Crystal  Space group  System  Functional  Remark  Specific surface energy [J m-2]
LiScO<sub>2</sub> (001) surface  I4<sub>1</sub>/amd  -  r²SCAN  -  0.97
HfCrN (100) surface  P4/nmm  4.6 Å film  r²SCAN  doubtful  2.39
Li<sub>3</sub>Au<sub>13</sub> (111) surface  Amm2  -  r²SCAN  -  0.84
Nb<sub>6</sub>NiAl (211) surface  Pm-3  -  r²SCAN  -  2.19
GeSiO<sub>4</sub> (010) surface  Cmmm  12.3 Å film  PET-OMat-S (machine-learned potential)  -  0.89
Cu2CdGeS3Se  Cm  (010) surface, 7.8 Å film  r2SCAN+rVV10  -  0.74
LaPt (010) surface  Cmcm  outermost layer La, subsurface Pt  r²SCAN  -  0.83
MgCd<sub>2</sub>Se<sub>3</sub> (310) surface  Cmc2<sub>1</sub>  -  r2SCAN+rVV10  -  0.48